CuInPbTe3Se in P1 / DFT-HSE06 / cell volume V (7 atoms) 227.6 Å³
SrSe2 in P63/mmc / optB86b-vdW / cell volume V (6 atoms) 210.1 Å³ / volume per atom 35.01 Å³
S2Se2TeZn5 in I-4m2 / PET-MAD-S 1.6 (machine-learned potential) / cell volume V (20 atoms) 449.6 Å³ / volume per atom 22.48 Å³
Ca3N3Ru in P63/m / DFT-r2SCAN / cell volume V 230.3 Å³ / number of atoms in the cell 14
STeW in R3m / PET-OMat-S+D3(BJ) (machine-learned potential) / cell volume V (hexagonal axes, Z = 3) 185.7 Å³
Nb2O11SrV2 in R-3m / PBE+U / cell volume V (hexagonal axes) 755.0 Å³ / number of atoms in the cell 48
Bi3SnTe4Y8 in R-3m / r2SCAN+rVV10 / cell volume V (hexagonal axes) 1440 Å³ / number of formula units Z 3
B2NSb in P-6m2 / r2SCAN+rVV10 / cell volume V 71.97 Å³ / number of formula units Z 1
AgB2CuS4 in I-4 / r2SCANh / cell volume V (Z = 2) 242.1 Å³
S6SiSnZr in P3m1 / DFT-PBE / cell volume V (Z = 1) 182.4 Å³
Fe2LaMgSb2 in P-3m1 / WC (remark: doubtful) / cell volume V 124.2 Å³ / number of formula units Z 1
MgS in F-43m / MACE-MPA-0+D3(BJ) (machine-learned potential) / cell volume V 179.2 Å³ / number of atoms in the cell 8
AsMo3TaW10 in P4mm / DFT-r2SCAN / cell volume V 480.6 Å³ / number of formula units Z 2
wurtzite MgO in P63mc / DFT (LDA) / cell volume V 45.64 Å³ / number of atoms in the cell 4
Te in P3121 / DFT-HSE06 / cell volume V (3 atoms) 108.5 Å³ / volume per atom 36.17 Å³
AgSbSn in F-43m / PET-OMat-S+D3(BJ) (machine-learned potential) / cell volume V 307.4 Å³ / number of formula units Z 4 / volume per atom 25.62 Å³
double perovskite La2LiO6Ta / DFT-HSE06 / cell volume V 259.2 Å³ / number of formula units Z 2
lead tetrafluoride in I4/mmm / optB86b-vdW / cell volume V 149.9 Å³ / number of formula units Z 2
Al2SeS in Cm / r2SCAN+D3(BJ) (remark: doubtful) / cell volume V 193.9 Å³ / number of atoms in the cell 8
CdF2 in Pnma / DFT-r2SCAN / cell volume V 143.7 Å³ / number of formula units Z 4 / volume per atom 11.98 Å³
RbClF in I4/mmm / PET-MAD-S 1.6 (machine-learned potential) / cell volume V 295.8 Å³ / number of formula units Z 4
LaB5C in P4mm / DFT-r2SCAN / cell volume V 68.39 Å³ / number of formula units Z 1
GeO2Sn in P4mm / DFT (LDA) / cell volume V (4 atoms) 59.00 Å³ / volume per atom 14.75 Å³
As2GaIn in P3m1 / PET-OMat-S (machine-learned potential) / cell volume V 107.1 Å³ / number of atoms in the cell 4 / volume per atom 26.77 Å³